{"formula": "orthorhombic Au₂O(TeO₃)₂", "sg": "Pba2", "xc": "r²SCAN+rVV10", "O 2p orbital occupancy per atom": 4.9, "occupied O 2p band centre relative to the VBM [eV]": -3.34}
{"formula": "monoclinic K₃Y₂InS₆", "sg": "C2/m", "xc": "r²SCAN+rVV10 shifted to the HSE06 gap", "refractive index at 589 nm normal to the ab plane": 2.21, "n (E ∥ a, λ = 589 nm)": 2.37, "n (E ∥ b, λ = 589 nm)": 2.37}